- TiMoGa₆ [No. 123]: r²SCAN stiffness coefficient c11 226 GPa, stiffness coefficient c12 122 GPa, stiffness coefficient c13 60.6 GPa, stiffness coefficient c33 248 GPa, stiffness coefficient c44 80.7 GPa, stiffness coefficient c66 122 GPa
- C14H26N2O12Zn [P-1]: r²SCAN+rVV10 stiffness coefficient c44 28.4 GPa, stiffness coefficient c55 5.7 GPa, stiffness coefficient c66 4.1 GPa, stiffness coefficient c14 -5.5 GPa, stiffness coefficient c15 1.9 GPa, stiffness coefficient c16 0.9 GPa
- Mg5TiIn2 [Amm2]: r²SCAN stiffness coefficient c11 101 GPa, stiffness coefficient c12 27.9 GPa, stiffness coefficient c13 33.6 GPa, stiffness coefficient c22 97.9 GPa, stiffness coefficient c23 29.9 GPa, stiffness coefficient c33 90.3 GPa
- CuSbS₂ [No. 62]: r²SCAN+rVV10 (remark: elastically unstable) stiffness coefficient c11 30.0 GPa, stiffness coefficient c12 22.3 GPa, stiffness coefficient c13 23.5 GPa, stiffness coefficient c22 93.4 GPa, stiffness coefficient c23 21.4 GPa, stiffness coefficient c33 61.5 GPa
- ScNi₂Zn₄ [No. 139]: r²SCAN stiffness coefficient c11 194 GPa, stiffness coefficient c12 132 GPa, stiffness coefficient c13 57.9 GPa, stiffness coefficient c33 274 GPa, stiffness coefficient c44 47.3 GPa, stiffness coefficient c66 66.8 GPa
- Zn₃In₂S₆ [No. 156]: r²SCAN+rVV10 and r²SCAN stiffness coefficient c11 113 GPa, stiffness coefficient c12 51.5 GPa, stiffness coefficient c13 44.4 GPa, stiffness coefficient c33 106 GPa, stiffness coefficient c44 18.6 GPa, stiffness coefficient c14 -1.7 GPa
- BaMg₄Ag₂ [No. 166]: r²SCAN stiffness coefficient c11 73.7 GPa, stiffness coefficient c12 30.7 GPa, stiffness coefficient c13 15.4 GPa, stiffness coefficient c33 59.8 GPa, stiffness coefficient c44 9.3 GPa, stiffness coefficient c14 3.7 GPa
- Hf₄NiPt₃ [No. 6]: r²SCAN stiffness coefficient c11 254 GPa, stiffness coefficient c12 166 GPa, stiffness coefficient c13 151 GPa, stiffness coefficient c22 265 GPa, stiffness coefficient c23 152 GPa, stiffness coefficient c33 205 GPa